Task: estimate the BLYP result for orthorhombic MoI<sub>2</sub> (Cmce, orthorhombic) (remark: it relaxed far from the starting structure).
Answer: unit cell volume 3412 Å³, number of atoms in the cell 72 and volume per atom 47.39 Å³

Task: estimate the PET-OMat-S (machine-learned potential) result for ZrMnGaC (P-6m2).
Answer: unit-cell volume 111.8 Å³, number of formula units Z 2 and volume per atom 13.97 Å³

Task: estimate the DFT-PBEsol result for hexagonal Mg<sub>3</sub>Si (P6<sub>3</sub>/m, hexagonal).
Answer: unit-cell volume 160.2 Å³, number of atoms in the cell 8 and volume per atom 20.03 Å³

Task: estimate the MACE-MPA-0+D3(BJ) (machine-learned potential) result for monoclinic S<sub>2</sub>As<sub>2</sub>O<sub>9</sub> (P2<sub>1</sub>/c, monoclinic).
Answer: unit cell volume (Z = 4) 756.9 Å³

Task: estimate the r2SCAN+rVV10 result for rhombohedral InSbTe<sub>3</sub> (R3m, rhombohedral).
Answer: unit cell volume (hexagonal axes) 484.2 Å³, number of atoms in the cell 15 and volume per atom 32.28 Å³

Q: What does vdW-DF3-opt2 give for Pd3InC (Pm-3m)?
A: The unit-cell volume (5 atoms) is 72.89 Å³.

Task: estimate the DFT (r2SCAN) result for orthorhombic PtMg<sub>2</sub>Sc (Cmcm, orthorhombic).
Answer: unit cell volume (16 atoms) 319.5 Å³

Task: estimate the r2SCAN+rVV10 result for orthorhombic InKSe<sub>2</sub> (Fdd2, orthorhombic).
Answer: unit cell volume 1003 Å³ and number of formula units Z 8

Q: What does r2SCAN+D3(BJ) give for monoclinic P<sub>2</sub>Te<sub>3</sub> (C2/m, monoclinic)?
A: The unit cell volume (Z = 2) is 259.2 Å³ and the volume per atom is 25.92 Å³.

Task: estimate the DFT (r2SCAN) result for tetragonal CuK<sub>4</sub>RbO<sub>2</sub>S (P4/mmm, tetragonal).
Answer: unit cell volume 244.0 Å³, number of formula units Z 1 and volume per atom 27.11 Å³

Task: estimate the PET-OMAD-S (machine-learned potential) result for cubic Cu<sub>4</sub>IBr<sub>3</sub> (P-43m, cubic).
Answer: cell volume 183.5 Å³, number of formula units Z 1 and volume per atom 22.93 Å³

Q: What does PET-MAD-S 1.6 (machine-learned potential) give for TlInSeI6 (I-4)?
A: The unit-cell volume (Z = 2) is 694.4 Å³ and the volume per atom is 38.58 Å³.

Task: estimate the AM05 result for monoclinic MgAu<sub>2</sub>SiSe<sub>2</sub>Te<sub>2</sub> (C2, monoclinic).
Answer: volume of the conventional unit cell 431.3 Å³ and number of atoms in the cell 16

Task: estimate the r2SCAN+U+rVV10 result for tetragonal VCs<sub>3</sub>Cl<sub>7</sub> (P4/mbm, tetragonal).
Answer: cell volume 687.3 Å³, number of atoms in the cell 22 and volume per atom 31.24 Å³

Task: estimate the r2SCAN+rVV10 result for tetragonal Nb<sub>2</sub>LiKO<sub>6</sub> (P4mm, tetragonal).
Answer: unit cell volume 127.1 Å³ and number of atoms in the cell 10

Task: estimate the hybrid DFT (HSE06) result for tetragonal ZnPd<sub>2</sub>Mg (P4/mmm, tetragonal).
Answer: volume of the conventional unit cell 59.41 Å³ and number of formula units Z 1

Q: What does DFT (r2SCAN) give for rhombohedral AlZnNiLa (R3m, rhombohedral)?
A: The volume of the conventional unit cell (hexagonal axes) is 240.7 Å³, the number of formula units Z is 3 and the volume per atom is 20.06 Å³.

Task: estimate the hybrid DFT (HSE06) result for rhombohedral TlCs<sub>3</sub>F<sub>4</sub> (R3m, rhombohedral).
Answer: volume of the conventional unit cell (hexagonal axes) 657.5 Å³ and number of atoms in the cell 24

Task: estimate the DFT (r2SCAN) result for triclinic Cu<sub>12</sub>IrO<sub>16</sub>P<sub>3</sub> (P1, triclinic).
Answer: unit cell volume (Z = 1) 366.7 Å³

Task: estimate the HISS result for tetragonal ZnRh<sub>2</sub>Si<sub>2</sub> (P4/mbm, tetragonal) (remark: doubtful: it relaxed to a cell whose proportions differ from the given one's by over 8%).
Answer: volume of the unit cell (Z = 2) 132.9 Å³ and volume per atom 13.29 Å³

Q: What does DFT-PBEsol give for trigonal InNO<sub>2</sub> (P3<sub>1</sub>21, trigonal)?
A: The volume of the conventional unit cell is 177.3 Å³ and the number of formula units Z is 3.

Q: What does DFT-PBEsol give for tetragonal Cu<sub>2</sub>HfSc (I4/mmm, tetragonal)?
A: The volume of the conventional unit cell is 131.2 Å³ and the number of formula units Z is 2.

Q: What does r2SCAN+rVV10 give for 2H-VSe2 (P63/mmc)?
A: The volume of the unit cell is 123.0 Å³ and the number of formula units Z is 2.

Q: What does r2SCAN0 give for trigonal ordered Rb<sub>0.5</sub>K<sub>2.5</sub>As (P3m1, trigonal)?
A: The cell volume V (8 atoms) is 301.1 Å³.